With r²SCAN+rVV10, we obtain for K2Pd3ThS6 [Fmmm] an E_hull of 17 meV/atom, a cohesive energy per atom of 4.54 eV/atom, a mass per unit volume of 4.72 g/cc and a heat of formation with spin-orbit effects included of -1.209 eV/atom.

With r²SCAN+rVV10, we obtain for RbSbSeS [P1̄] an E_hull of 17 meV/atom, a cohesive energy per atom of 3.18 eV/atom, a mass per unit volume of 3.96 g/cc and a heat of formation with spin-orbit effects included of -0.823 eV/atom.

With r²SCAN+U, we obtain for Ra3Nb2VO9 [P-3m1] an E_hull of 0.0 meV/atom, a mass per unit volume of 8.22 g/cc and a heat of formation with spin-orbit effects included of -3.112 eV/atom.

With DFT-r2SCAN, we obtain for La₃SiN₄F [Pnma] an E_hull of 0.0 meV/atom, a cohesive energy per atom of 6.11 eV/atom and a mass per unit volume of 6.51 g/cc.